{"formula": "cubic GeTe", "sg": "Fm-3m", "xc": "r²SCAN+rVV10", "Ge 4s orbital occupancy per atom": 1.9, "Ge 4s-band center vs. VBM (occupied states) [eV]": -7.71, "Ge 4p orbital occupancy per atom": 2.2, "Te 5s orbital occupancy per atom": 1.8, "Te 5s-band center vs. VBM (occupied states) [eV]": -11.62, "Te 5p orbital occupancy per atom": 4.1}